WC gives V5Mo (P-3m1) ((0001)-plane biaxial strain: +2.4%) a calculated band gap of 0.00 eV.

DFT-HSE06 gives Be(NH3)4Cl2 (Pna21) a calculated band gap of 6.32 eV.

DFT-HSE06 predicts that Bi4MnSe7 (Cm) has a calculated band gap of 1.31 eV.

r2SCAN+D3(BJ)-ATM gives Al2PSb (Pmc21) (+2.4% uniaxial strain along [001]) a calculated band gap of 1.21 eV.

DFT-HSE06 predicts that Ni2AsSe2 (P63/mmc) has a calculated band gap of 0.00 eV.

DFT-HSE06 predicts that C8H16CuN4O2 (P-1) has a calculated band gap of 3.54 eV.

r2SCAN+rVV10 gives Rb3VO2S2 (Fmm2) a calculated band gap of 2.49 eV.

r2SCAN+rVV10 predicts that MgHBr (Pbca) has a calculated band gap of 4.70 eV.

HISS gives ordered Nb0.5Ta0.5Al3 (C2/m) a calculated band gap of 0.00 eV.

DFT-HSE06 predicts that NaLiTe (P4/nmm) has a calculated band gap of 3.12 eV.

DFT-PBEsol predicts that CoNi7 (Fm-3m) has a calculated band gap of 0.00 eV.

DFT-HSE06 predicts that ordered HgSe0.75Te0.25 (P3m1) has a calculated band gap of 0.00 eV.

B3PW91 predicts that Ba6ZrO8 (Fm-3m) (+6.75% shear strain between [110] and [001]) has a calculated band gap of 4.31 eV.

DFT (LDA) predicts that the (100) surface of Zr2InAl (I-4m2) (4.1 Å film) has a calculated band gap of 0.00 eV.

r2SCAN+rVV10 predicts that Bi7IrBr12 (R-3m) has a calculated band gap of 1.38 eV.

DFT-HSE06 predicts that GdCuGe (P63/mmc) has a calculated band gap of 0.00 eV.

HSEsol predicts that Ti2Mg (C2/m) has a calculated band gap of 0.00 eV.

DFT-HSE06 gives FrIrTeO6 (Imma) a calculated band gap of 1.26 eV.

DFT-HSE06 gives La2CuTiO6 (C2/c) a calculated band gap of 3.03 eV.

Experiment gives CuGa0.5Al0.5Se2 (alloy) a band gap of 2.21 eV (single crystal, 10 K, from A exciton series, wavelength-modulated reflectivity). DFT-HSE06 gives ordered CuGa0.5Al0.5Se2 (I-42m) a calculated band gap of 1.37 eV.

DFT-HSE06 gives LuSiNO2 (Imma) a calculated band gap of 3.70 eV.

DFT-HSE06 gives Rb2HfBr4Cl2 (C2/m) a calculated band gap of 4.35 eV.

rVV10 predicts that Ta2RhTe6 (C2/m) has a calculated band gap of 0.00 eV.

r2SCAN+D3(BJ) predicts that SrZn2As2 (P-3m1) has a calculated band gap of 0.71 eV.